DFT results

SrRuIrSi2 [I-4m2] / r2SCAN meta-GGA / cell volume V: 180.8 Å³ / number of atoms in the cell: 10
BaCaO₆Ti₂ [Fm3̄m, no. 225] / DFT-LDA / volume of the unit cell: 469.7 Å³ / number of formula units Z: 4
TiW3 [Immm] / r2SCAN+SOC / cell volume (8 atoms): 126.7 Å³
BiCuIn [F4̄3m, no. 216] / r2SCAN meta-GGA / conventional cell volume: 284.3 Å³ / number of atoms in the cell: 12
Al₅As₃NSb [Cm, no. 8] / vdW-DF-C09 / volume of the conventional unit cell: 423.3 Å³ / number of atoms in the cell: 20
Pb5S2SeTe2 [R3m] / DFT-LDA / volume of the unit cell (hexagonal axes): 874.4 Å³ / number of formula units Z: 3
GaN₈ScY₆ [P2/m, no. 10] / PET-OMAD-S (machine-learned potential) / unit cell volume: 213.0 Å³ / number of formula units Z: 1 / volume per atom: 13.31 Å³
MgS [P4₂/mnm, no. 136] / HSE06 hybrid DFT / volume of the conventional unit cell: 189.5 Å³ / number of formula units Z: 4
CsRb3Hg2Pb2 [Pm] / r2SCAN meta-GGA / unit cell volume (8 atoms): 354.6 Å³
Cd₆S₅Se [C2/m, no. 12] / r2SCAN meta-GGA / unit cell volume (24 atoms): 497.3 Å³ / volume per atom: 20.72 Å³
antiperovskite BiCa₃N [Pm3̄m, no. 221] / revTPSS / cell volume: 117.9 Å³ / number of atoms in the cell: 5 / volume per atom: 23.58 Å³
CHfN₃Ta₄ [Cm, no. 8] / PET-OMAD-S (machine-learned potential) / unit cell volume: 210.1 Å³ / number of formula units Z: 2
Gd2Cr2C3 [C2/m] / r2SCAN meta-GGA / unit cell volume: 193.1 Å³ / number of atoms in the cell: 14
MoSTe [R3m, no. 160] / DFT-LDA / unit cell volume (hexagonal axes, Z = 3): 180.7 Å³
O₅Ta₂ [Pmmn, no. 59] / SevenNet-0 (machine-learned potential) / unit cell volume (14 atoms): 198.2 Å³ / volume per atom: 14.16 Å³
Ta11Al4 [P42/mnm] / r2SCAN meta-GGA / unit cell volume (30 atoms): 518.1 Å³ / volume per atom: 17.27 Å³
rhombohedral BiAlO3 [R3c] / vdW-DF-cx / cell volume (hexagonal axes, 30 atoms): 331.2 Å³
HoPt₃ [Pm3̄m, no. 221] / r2SCAN+D3 / unit cell volume: 66.68 Å³ / number of atoms in the cell: 4
La₅Sn₂Te₂ [Cmce, no. 64] / r2SCAN+rVV10 / unit cell volume: 1177 Å³ / number of atoms in the cell: 36
AlAuNb [I4mm, no. 107] / r2SCAN+SOC / unit cell volume (6 atoms): 98.99 Å³
AsC₂Zr₃ [P6₃/mmc, no. 194] / HSE06 hybrid DFT / unit cell volume: 181.1 Å³ / number of atoms in the cell: 12
MnSb₂ [I4/mcm, no. 140] / PET-OMat-S (machine-learned potential) / volume of the unit cell (Z = 4): 247.8 Å³
CaF₆Sr₂ [Immm, no. 71] / r2SCAN+rVV10 / conventional cell volume (18 atoms): 270.7 Å³ / volume per atom: 15.04 Å³
BLiO₂₄Si₁₁ [P1, no. 1] / GGA-PBEsol / unit cell volume (74 atoms): 1535 Å³
Al₃ZnZr₂ [R3̄m, no. 166] / HISS / conventional cell volume (hexagonal axes): 310.3 Å³ / number of atoms in the cell: 18
CdZnS2 [R3m] / r2SCAN meta-GGA / unit cell volume (hexagonal axes, 12 atoms): 268.7 Å³
YMn2Si2 [Fmmm] / HSE06 hybrid DFT (remark: doubtful) / unit cell volume (Z = 4): 357.5 Å³ / volume per atom: 17.88 Å³
spinel CdIn₂O₄ [Fd3̄m, no. 227] / r2SCAN meta-GGA / volume of the conventional unit cell (56 atoms): 779.0 Å³
YTeF [P4/nmm] / r2SCAN meta-GGA / unit cell volume: 138.5 Å³ / number of atoms in the cell: 6 / volume per atom: 23.09 Å³
Cl₆CrTm [C2, no. 5] / r2SCAN+U+rVV10 / volume of the unit cell: 403.7 Å³ / number of formula units Z: 2
AsFO [P2₁/c, no. 14] / HSE06+D3(BJ) / cell volume: 192.9 Å³ / number of atoms in the cell: 12
Br₃Cl₅Mo₂O₂ [P1, no. 1] / rev-vdW-DF2 / unit-cell volume: 289.3 Å³ / number of formula units Z: 1 / volume per atom: 24.10 Å³